First-principles data

Bi2CmO4At (P4/mmm, No. 123) / DFT-r2SCAN / hole mass (in the ab plane) 1.0 m_e
C7H7BrOS (P212121, No. 19) / r²SCAN+rVV10 / hole mass (along c) 5.3 m_e / hole mass (along a) 19 m_e / hole mass (along b) 25 m_e
KGdMgTe3 (Cmcm, No. 63) / r²SCAN+rVV10 / hole mass (along a) 0.37 m_e / hole mass (along b) 1.5 m_e / hole mass (along c) 2.2 m_e
Sr2GaO3Cl (P4/nmm) / DFT-r2SCAN / hole mass (in the ab plane) 1.1 m_e
C8H10N2O4 (P-1, No. 2) / r²SCAN+rVV10 / hole mass (at 6° from [11−1]) 5.7 m_e / hole mass (at 11° from [1−1−1]) 8.9 m_e
N2S3Cl2 (P21, No. 4) / r²SCAN+rVV10 / hole mass (at 17° from the normal to the ab plane) 1.3 m_e / hole mass (along b) 3.3 m_e / hole mass (at 17° from a) 6.3 m_e
CaAu2SnSe4 (I222, No. 23) / r²SCAN+rVV10 / hole mass (along b) 0.48 m_e / hole mass (along c) 0.66 m_e / hole mass (along a) 2.7 m_e
TiVAt6 (P-31m) / r²SCAN+rVV10 / hole mass (in the ab plane) 8.4 m_e / hole mass (along c) 0.65 m_e